Calculated properties

* Ag2CdVTe4 in I-42m: DFT-LDA density of states within about 0.2 eV of the Fermi level 0.423 states/eV per atom, spin polarisation near the Fermi level 96.49 %, largest spin moment on one atom 1.154 μB
* InGeGaTe3 in I4mm: DFT-LDA (remark: doubtful: the average over energy may be far from the value at the Fermi level itself, and can even change the other way) density of states within about 0.2 eV of the Fermi level 0.398 states/eV per atom
* Ni in Fm-3m, +1.5% biaxial strain in the (110) plane, other dimensions held: OFR2 density of states within about 0.2 eV of the Fermi level 1.515 states/eV per atom, mean Fermi velocity 2.973 10⁵ m/s, spin polarisation near the Fermi level -78.34 %, largest spin moment on one atom 0.691 μB, energy relative to the unstrained cell 7.029 meV/atom, mean in-plane stress, positive in tension 7.444 GPa [experiment: unstrained Ni (fcc, Fm-3m): ordered moment 0.6 μB (for Ni, 0 K, neutron diffraction)]
* Si₅C₂Ge₃ in R3m: GFN1-xTB (tight binding) density of states within about 0.2 eV of the Fermi level 0.110 states/eV per atom
* TaNi₂ in P6/mmm: DFT-LDA density of states within about 0.2 eV of the Fermi level 1.232 states/eV per atom, mean Fermi velocity 3.494 10⁵ m/s
* YMg₅ in P6/mmm: TM density of states within about 0.2 eV of the Fermi level 0.554 states/eV per atom
* Si₄GeSn₃ in R3m, (0001) in-plane biaxial strain of +2%: r2SCAN meta-GGA density of states within about 0.2 eV of the Fermi level 0.119 states/eV per atom, mean in-plane stress, positive in tension 2.330 GPa
* ScRu₂BP in Cmcm: HISS density of states within about 0.2 eV of the Fermi level 0.308 states/eV per atom
* NpPt2Ge2 in I4/mmm: r2SCAN meta-GGA (remark: not the ground state; doubtful: it relaxed to a cell whose proportions differ from the given one's by over 8%) density of states within about 0.2 eV of the Fermi level 0.734 states/eV per atom, spin polarisation near the Fermi level 9.79 %, largest spin moment on one atom 3.935 μB
* InAl₃N₃As in R3m: HSE06 hybrid DFT density of states within about 0.2 eV of the Fermi level 0.080 states/eV per atom
* UReB₃ in P6₃/mmc, (0001) in-plane biaxial strain of +3.6%: r2SCAN+SOC density of states within about 0.2 eV of the Fermi level 0.952 states/eV per atom, energy relative to the unstrained cell 55.38 meV/atom, mean in-plane stress, positive in tension 20.12 GPa
* ZnPbAs2 in R3m: DFT-LDA density of states within about 0.2 eV of the Fermi level 0.148 states/eV per atom